Simulation summary

crystal; symmetry; system; theory; result
Na2MgGeO4; Pc; -; r²SCAN; "average second-order on-site IFC of Na atoms 65 N/m; average second-order on-site IFC of Mg atoms 225 N/m; average second-order on-site IFC of Ge atoms 600 N/m; average second-order on-site IFC of O atoms 238 N/m"
Na2TeF6; P-31m; P-31m site ordering, fraction of unlike pairs = 67%; PET-MAD-S 1.6+D3(BJ) (machine-learned potential); energy relative to the ordered P312 structure -26.88 meV/atom